r²SCAN predicts that Ti$_6$Fe$_2$CoIr$_3$ in I4mm has a unit cell volume of 339.2 Å³, a number of atoms in the cell of 24 and a volume per atom of 14.13 Å³.
N12 gives Y$_2$RuCo$_3$ in R$\bar{3}$m a unit cell volume (hexagonal axes, Z = 3) of 275.4 Å³ and a volume per atom of 15.30 Å³.
GGA-PBE predicts that Ga$_2$Te$_5$ in I4/m has a unit cell volume of 470.1 Å³ and a number of formula units Z of 2.
GGA-PBEsol predicts that AlRh6Si4 in P-6m2 has a unit cell volume (11 atoms) of 151.1 Å³.
r²SCAN predicts that Sc$_3$Ga$_5$BAl$_3$N$_{12}$ in P31m has a unit cell volume (24 atoms) of 271.9 Å³ and a volume per atom of 11.33 Å³.
r²SCAN gives Ni$_6$Hg$_2$Cd$_2$Zn$_3$Al$_2$ in Cmmm a unit cell volume (Z = 2) of 433.8 Å³.
r²SCAN+rVV10 gives Ti2O4·3H2O in C2 a unit cell volume of 245.4 Å³ and a number of atoms in the cell of 30.
r²SCANh gives BaSb$_2$Te$_2$S$_2$ in Pnma a unit cell volume (28 atoms) of 877.2 Å³.